First-principles data

With PET-MAD-S 1.6+D3(BJ) (machine-learned potential), we obtain for trigonal InGa4BSb6 (P3m1) a unit-cell volume (Z = 1) of 330.0 Å³.